Zn2VO4 (C2/m); HSE06; electronic dielectric constant: 5.05; n: 2.25; Δn: 0.250; optical reflectivity at photon energies below Eg: 0.148; electronic polarizability: 10.0 Å³ per formula unit